Computed values

Crystal  Symmetry  Functional  Remark  Result
Ho2PSe  Pmmn  r²SCAN  4f moments left out  net moment per formula unit 0.00 μB
Ta3N5  Cmcm  r²SCAN  -  net magnetic moment 0.00 μB per formula unit
intermetallic MoCoNi2  F-43m  GGA-PBE  another spin order may be lower  magnetic moment 0.95 μB per formula unit
RuCo2  Fm-3m  GGA-PBE  another spin order may be lower  net moment 2.29 μB per formula unit
intermetallic Co4CuAl3  P4mm  GGA-PBEsol  another spin order may be lower  magnetic moment 4.80 μB/formula unit
Ni2SiO4 spinel  -  r²SCAN+U  -  magnetic moment 0.00 μB per formula unit
CdI2-type GeS2  -  optB86b-vdW  -  magnetic moment per formula unit 0.00 μB
Tl2CeScSe4  P2/m  r²SCAN+rVV10  -  total spin moment 1.00 μB per formula unit
Ga6ON5  R3m  r²SCAN  -  total spin moment 0.00 μB/formula unit
intermetallic VTcAl  P-3m1  r²SCAN  -  magnetic moment 0.00 μB per formula unit
CoNiCuAl3  P4mm  r²SCAN  another spin order may be lower  magnetic moment 0.51 μB/formula unit
Ga3MoO6  P21/m  r²SCAN+U  -  total magnetic moment 0.00 μB per formula unit
potassium beryllium oxide K2BeO2  P2_1/c  r²SCAN  -  total spin moment 0.00 μB per formula unit
zinc vanadium selenide Zn2VSe4  I-4  r²SCAN  another spin order may be lower  magnetic moment 1.00 μB per formula unit
chromium vanadium oxide CrVO4  P4_1  r²SCAN+U  -  net magnetic moment 3.0 μB/formula unit
magnesium scandium chloride MgScCl4  P2/m  r²SCAN+rVV10  -  total spin moment per formula unit 0.00 μB
rock-salt CsBr  Fm-3m  r²SCAN+rVV10  -  total magnetic moment 0.00 μB/formula unit
intermetallic VAg3  Pm-3m  GGA-PBE  another spin order may be lower  total magnetic moment 3.59 μB/formula unit
BiVO3  P4mm  GGA-PBEsol  another spin order may be lower  net moment 1.85 μB/formula unit
NaMgGeSe3  P-31m  r²SCAN+rVV10  -  net magnetic moment 0.00 μB/formula unit
Sb2O(SO4)(TeO3)  P-1  r²SCAN  -  magnetic moment 0.00 μB per formula unit
praseodymium indium oxide PrInO3  P6_3cm  r²SCAN  4f moments left out  magnetic moment per formula unit 0.00 μB
intermetallic Mg2MnNi4Al  I4/mmm  r²SCAN  -  net magnetic moment per formula unit 5.53 μB
MgSeO3  Pnma  GGA-PBE  -  total spin moment per formula unit 0.00 μB